Simulation summary

According to HSE06, CaPS4 in P-1, no. 2 has a calculated direct band gap of 3.52 eV and a bandgap calculated with spin–orbit coupling (SOC) of 3.44 eV. According to LDA, AgSn in P63/mmc, no. 194 has a N(E) within ~0.2 eV of E_F of 0.348 states/eV per atom, an average Fermi velocity of 11.75 10⁵ m/s and an energy relative to the CsCl-type phase of -115.5 meV/atom. According to r²SCAN+rVV10, AlCo2Rh3S8 in R3m, no. 160 (remark: the magnetic order is undecided) has a largest atomic magnetic moment of 1.79 μB, a μ_0M_s of 0.00 T and an E(lowest non-FM order) − E(FM) of -4 meV per magnetic atom. At the r²SCAN+rVV10 level, HLuS2 in Cmc21, no. 36 shows a conduction-band effective mass along c of 0.51 m0, an electron effective mass along a of 0.94 m0 and a conduction-band effective mass along b of 1.0 m0. At the r²SCAN level, CaCuGa2Pt in P4/nmm, no. 129 shows a minimum Cu–Ga interatomic distance of 2.43 angstrom, a minimum Pt–Ga interatomic distance of 2.47 angstrom and a minimum Ca–Cu interatomic distance of 3.23 angstrom. According to r²SCAN, FeGaMn2 in Fm-3m, no. 225 has a G of 60.0 GPa, a Young's modulus of elasticity of 152 GPa, a Poisson's ratio of 0.27, a calculated density of 7.39 g/cm3, a K of 110 GPa and a universal anisotropy index A^U of 4.8. At the HSE06 level, CsLiIn2Cl8 in R-3 shows a calculated direct band gap of 5.00 eV and a bandgap calculated with spin–orbit coupling (SOC) of 4.96 eV. At the r²SCAN+rVV10 level, C15H11CrNO3 in P-1 shows an energy above the convex hull of 268 meV/atom, an E_coh of 5.30 eV per atom and a calculated density of 1.64 g/cm3. According to r²SCAN, Ag3Cu3Ta2Te8 in R3m, no. 160 (temperature: 300) has a lattice thermal conductivity along the c axis at 300 K (BTE, r2SCAN) of 1.76 W/(m·K). According to r²SCAN, Y2CuAu3Ga4 in P-4m2 has a second-order elastic constant C11 of 146 GPa, a second-order elastic constant C12 of 74.7 GPa, a second-order elastic constant C13 of 100 GPa, a second-order elastic constant C33 of 151 GPa, a second-order elastic constant C44 of 35.5 GPa and a second-order elastic constant C66 of 30.1 GPa. At the r²SCAN+rVV10 level, α-Al(100) on an orthorhombic InSbS3(001) substrate (remark: this method failed a lab check: work of separation) shows a W_sep of 0.882 J m⁻². At the HSE06 level, CdMnS2 in Pmm2, no. 25 (remark: not the ground state) shows an atomic volume of 24.1 A^3/atom. At the r²SCAN level, substitutional tin on the arsenic site (Sn_As) in Al2AsIn2P3 in Fmm2, no. 42 (site fraction 1/4) shows an energy of substitution of 2.40 eV. At the r²SCAN+rVV10 level, amorphous silicon aluminum strontium boron oxide (Al/(Si+Al+Sr+B) = 0.24, Sr/(Si+Al+Sr+B) = 0.11, B/(Si+Al+Sr+B) = 0.07) (remark: a learned potential made the glass) shows a mass density (ρ) of 2.61 g/cm3. At the r²SCAN+rVV10 level, In2PSb in Cm, no. 8 shows an electron DOS effective mass of 0.036 m0, an effective density of states in the conduction band at 300 K of 1.7e+17 per cm³, an energy separation to the next conduction band of 0.54 eV, a valence-band hole effective mass of 0.20 m0, a hole density-of-states effective mass of 0.50 m0 and a 300 K effective density of valence-band states N_V of 8.9e+18 per cm³. According to r²SCAN, the (110) surface of Cs3AuSn4 in P-4m2 has a surface energy σ of 0.18 J m⁻². At the GGA-PBEsol level, Fe2MnSi in Fm-3m, no. 225 shows a plasma frequency per spin channel of 1.9 eV, a N(E_F) per spin of 0.46 per eV per atom, an EPC constant λ (each spin) of 0.63 and an electron–phonon transport coupling constant λ_tr for carriers of either spin of 0.66. According to MS2, CY2 electride in R-3m, no. 166 has an E_form of -0.35 eV per atom. According to BEEF-vdW, IrLiSe2 in R-3m, no. 166 (lattice fixed to that of LiIrS2) (remark: doubtful: the result may have an error that comes from the set-up or the analysis) has a softest optical mode frequency at q = 0 (negative if unstable) of 161.0 cm⁻¹. At the r²SCAN level, AlCuGa in P4/nmm, no. 129 shows a plasma frequency of 7.88 eV, a Fermi velocity v_F (rms) of 11.6 ×10⁵ m/s, a product of resistivity and mean free path of 9.68 ×10⁻¹⁶ Ω m², an ω_p,min of 7.29 eV, a highest plasma frequency ω_p in any direction of 8.16 eV and a ρλ along the most favorable axis of 9.04 ×10⁻¹⁶ Ω m². At the r²SCAN+rVV10 level, NaCl-type ErAs(100) on a cubic CaS(100) substrate, fit 2 shows a shortest interatomic distance across the interface of 2.94 angstrom and an interface dipole potential step ΔV of 0.592 eV. According to r²SCAN+rVV10, chalcopyrite CdGeAs2 in I-42d has an average atomic basin volume of cadmium from Bader analysis of 22.9 Å³, an average atomic basin volume of germanium from Bader analysis of 19.4 Å³ and an average atomic basin volume of arsenic from Bader analysis of 28.7 Å³. At the r²SCAN level, MgO6TeZr in P312, no. 149 shows a softest optical mode frequency at q = 0 (negative if unstable) of 47.65 cm⁻¹. At the r²SCAN level, the (21-34) surface of Nb2O3 in R-3 (ending in Nb2O3 over Nb2O3) shows a surface energy σ of 1.39 J m⁻². At the r²SCAN + SOC level, P3Sr in C2/m, no. 12 (remark: The undoped crystal's own electrons and holes change the coefficient by 10 μV/K or more up to 10¹⁸ per cm³ at 600 K and up to 10¹⁹ at 900 K, and the second set's often at heavier doping and lower temperature too. Those values, of which some even have their sign reversed, hang on the gap, and on giving electrons and holes the same relaxation time. r2SCAN usually makes a gap too narrow. HSE06 gives these bands a gap of 0.96 eV) shows an undoped Seebeck coefficient at 300 K of -157 μV K⁻¹, an undoped Seebeck coefficient at 600 K of -110 μV K⁻¹ and an undoped Seebeck coefficient at 900 K of -97 μV K⁻¹. According to r²SCAN + SOC, holes in BaBe2Si2O7 in Pmn21 (remark: The holes are so heavy that they may hop rather than move in bands, which the calculation assumes) has a 600 K Seebeck coefficient when doped to 1e+18 carriers per cubic centimeter of 835 μV K⁻¹, a 600 K Seebeck coefficient when doped to 1e+19 carriers per cubic centimeter of 637 μV K⁻¹, a 600 K Seebeck coefficient when doped to 1e+20 carriers per cubic centimeter of 438 μV K⁻¹ and a 600 K Seebeck coefficient when doped to 1e+21 carriers per cubic centimeter of 243 μV K⁻¹. At the PBEsol + SOC level, La5Sb3Br in P63/mcm shows a phonon cutoff energy of 23 meV. At the r²SCAN+rVV10 level, CeK3Se6U2 in C2/m, no. 12 shows an E_form of -1.77 eV per atom. At the r²SCAN level, In3N5Ti2 in P3, no. 143 shows an atomic volume of 13.5 A^3/atom. According to r²SCAN, AuNTa3 in Cmcm, no. 63 has a DOS at E_F with SOC of 0.44 per eV per atom. According to PBEsol+SOC, STeTi in C2/m, no. 12 has a N(E) within ~0.2 eV of E_F of 0.349 states/eV per atom. According to GGA-PBEsol, a (11-20)-cut slab of Al3Pt2 (ca. 8 Å thick, outermost aluminum exchanged for gallium) has an average nearest-neighbor distance ⟨d_NN⟩ of 2.503 angstrom, a geometric thickness (center to center of the outermost atoms) of 6.524 angstrom and a distance from a substituent to the closest unsubstituted atom of the slab of 2.527 angstrom.